r²SCAN gives cubic Na$_3$AgIn$_2$ (space group Fd$\bar{3}$m, #227) a unit-cell volume of 2543 Å³, a number of atoms in the cell of 96 and a volume per atom of 26.49 Å³.
r²SCAN gives hexagonal HfMoSi (space group P$\bar{6}$2m, #189) a unit-cell volume of 148.0 Å³ and a number of atoms in the cell of 9.